Within r2SCAN shifted to the HSE06 gap, Gd₂Si₄CN₆ (P2₁/c, #14) is found to have a refractive index at 589 nm for light polarized along b of 2.29, an index of refraction at 41° to the a-axis for a wavelength of 589 nm of 2.31 and a n at 589 nm along the indicatrix axis 11° from the crystallographic c axis of 2.32.